Ir2Co5 (R-3m)
functional: PBEsol
unit cell volume (hexagonal axes, 21 atoms): 247.2 Å³

Zr₄MgN₅ (I4/m, No. 87)
functional: r2SCAN+rVV10
unit cell volume: 233.8 Å³
number of atoms in the cell: 20